Simulation summary

Within r²SCAN, RbHSO4 (#14) is found to have a volume of the unit cell of 411.3 Å³ and a number of atoms in the cell of 28.

Within r2SCAN+U, LiVO2 (#63) is found to have a unit cell volume (16 atoms) of 146.7 Å³ and a volume per atom of 9.170 Å³.

Within r2SCAN+D3(BJ)-ATM, Lu4Hf3O12 (#2) is found to have a conventional cell volume (Z = 1) of 238.6 Å³.

TiO2 (#227) was studied in LDA, where its unit cell volume (24 atoms) equals 567.7 Å³ and its volume per atom equals 23.65 Å³.

Within PBEsol, SnSi5 (#156) is found to have a unit cell volume (Z = 1) of 133.1 Å³ and a volume per atom of 22.18 Å³.

Within r2SCAN+rVV10, Na2PbCl6 (P-31m) is found to have a unit cell volume (Z = 1) of 229.3 Å³.

LiAgTe (F-43m) was studied in PET-OMAD-S (machine-learned potential), where its unit cell volume (Z = 4) equals 276.8 Å³ and its volume per atom equals 23.07 Å³.

Rb2Na2BaP2 (P21/m) was studied in r2SCAN+rVV10, where its unit cell volume (14 atoms) equals 424.5 Å³.

Within PBEsol, CdI2-type TiTe2 is found to have a volume of the conventional unit cell (3 atoms) of 76.20 Å³ and a volume per atom of 25.40 Å³.

Within MACE-MPA-0 (machine-learned potential), La2CoHfO6 (#123) is found to have a volume of the conventional unit cell of 132.3 Å³, a number of atoms in the cell of 10 and a volume per atom of 13.23 Å³.

Within PBEsol, Y2Mg7OsAu8Sn9 (#44) is found to have a volume of the unit cell of 1219 Å³, a number of atoms in the cell of 54 and a volume per atom of 22.57 Å³.

SrPtNi (#74) was studied in HISS, where its cell volume equals 218.6 Å³, its number of atoms in the cell equals 12 and its volume per atom equals 18.21 Å³.

IrBe (#221) was studied in r²SCAN, where its unit-cell volume (Z = 1) equals 21.58 Å³ and its volume per atom equals 10.79 Å³.

BaPd2P4 (#139) was studied in PBEsol, where its conventional cell volume (Z = 2) equals 271.9 Å³ and its volume per atom equals 19.42 Å³.

Within r²SCAN, LiMnZrS4 (#74) is found to have a volume of the unit cell (Z = 4) of 563.3 Å³.

Within PBE+U, Li2CuFeO3 (#136) is found to have a volume of the unit cell (28 atoms) of 300.2 Å³.

Within r2SCAN+rVV10, C10H10Cl2N2Pd (#15) is found to have a unit cell volume (Z = 4) of 1101 Å³.

LaNi4Zn (#65) was studied in PBEsol, where its conventional cell volume equals 170.3 Å³ and its number of atoms in the cell equals 12.

C18H12 (C2/c) was studied in rVV10, where its volume of the unit cell (Z = 4) equals 1108 Å³.

CaScCu2Ga2 (#164) was studied in HISS, where its cell volume V equals 113.1 Å³ and its number of atoms in the cell equals 6.

BAlAs2 (#25) was studied in HSE06, where its volume of the conventional unit cell (Z = 3) equals 214.6 Å³ and its volume per atom equals 17.88 Å³.

U3Pt4Ge4 (#71) was studied in r²SCAN, where its volume of the unit cell (22 atoms) equals 420.4 Å³ and its volume per atom equals 19.11 Å³.

LaAu6 (#15) was studied in SevenNet-0 (machine-learned potential), where its unit cell volume (28 atoms) equals 578.5 Å³.

NaGeSbTe3 (#156) was studied in r2SCAN+rVV10, where its cell volume V equals 178.0 Å³, its number of formula units Z equals 1 and its volume per atom equals 29.66 Å³.

Within r²SCAN, RbAuSeO2 (#15) is found to have a conventional cell volume (Z = 4) of 458.8 Å³ and a volume per atom of 22.94 Å³.

Within r2SCAN-L, YRhF6 (#148) (remark: doubtful: it relaxed to a cell whose proportions differ from the given one's by over 8%) is found to have a unit cell volume (hexagonal axes) of 342.4 Å³ and a number of atoms in the cell of 24.

La2YAlO6 (#148) was studied in CHGNet 0.3.0 (machine-learned potential), where its unit-cell volume (hexagonal axes) equals 400.1 Å³, its number of atoms in the cell equals 30 and its volume per atom equals 13.34 Å³.

Within PBE, Co5Ni5B2 (#216) is found to have a cell volume V (96 atoms) of 955.2 Å³ and a volume per atom of 9.950 Å³.

Within PBE, Zr6VSiC2 (#225) is found to have a conventional cell volume of 733.2 Å³, a number of atoms in the cell of 40 and a volume per atom of 18.33 Å³.

Within r²SCAN, Sc2InN3 (P-3m1) is found to have a unit cell volume of 70.76 Å³ and a number of atoms in the cell of 6.

Sn4S5 (I4/m) was studied in HSEsol, where its unit-cell volume equals 425.1 Å³ and its number of atoms in the cell equals 18.

Within PBEsol, In4AlAs3Sb2 (#8) is found to have a conventional cell volume of 587.1 Å³, a number of formula units Z of 2 and a volume per atom of 29.36 Å³.